Calculated properties

SrVO2(SeO3)F in Pbca by r2SCAN meta-GGA => E above hull 0.0 meV per atom, cohesive energy 5.07 eV atom⁻¹, calculated density 4.14 g/cm3
Cs2Na2TiTe4 in C222 by r2SCAN+rVV10 => E above hull 13 meV per atom, cohesive energy 3.21 eV atom⁻¹, calculated density 3.88 g/cm3, formation energy with SOC -1.117 eV atom⁻¹
Ce3N4 in R-3m by r2SCAN meta-GGA => E above hull 0.0 meV per atom, cohesive energy 6.02 eV atom⁻¹, calculated density 7.36 g/cm3
K3Cu2ZnF9 in C2 by r2SCAN+U => E above hull 10 meV per atom, calculated density 4.02 g/cm3
Ba2Sr2BiSbO in I4mm by r2SCAN+rVV10 => E above hull 0.0 meV per atom, cohesive energy 4.19 eV atom⁻¹, calculated density 5.69 g/cm3, formation energy with SOC -1.825 eV atom⁻¹
Si (silicon) in Cm by r2SCAN meta-GGA => E above hull 87 meV per atom, cohesive energy 4.58 eV atom⁻¹, calculated density 2.18 g/cm3 [lab value: Si (cubic, Fd-3m): density 2.33 g/cm³ (298 K); Si (diamond, Fd-3m): cohesive energy 4.64 eV per atom (0 K)]
NaBaCuF6 in P312 by r2SCAN meta-GGA => E above hull 36 meV per atom, cohesive energy 4.21 eV atom⁻¹, calculated density 3.93 g/cm3
La4N2Se3 in C2/c by r2SCAN+rVV10 => E above hull 0.0 meV per atom, cohesive energy 6.00 eV atom⁻¹, calculated density 6.01 g/cm3